[DFT (r2SCAN)] YLiS2 in No. 166 (remark: without LO-TO splitting): highest phonon wavenumber at q = 0 (without LO–TO splitting) = 312 cm^-1
[r2SCAN+U] Ba2MnTeO6 in Fm-3m (remark: without LO-TO splitting): highest phonon wavenumber at q = 0 (without LO–TO splitting) = 663 cm^-1
[DFT (PBEsol)] Ni3PtY4 in No. 139 (remark: without LO-TO splitting): highest phonon wavenumber at q = 0 (without LO–TO splitting) = 202 cm^-1
[hybrid DFT (HSE06)] Co3Si in P63/mmc, +3% biaxial strain in the (10-10) plane (remark: without LO-TO splitting): highest phonon wavenumber at q = 0 (without LO–TO splitting) = 358 cm^-1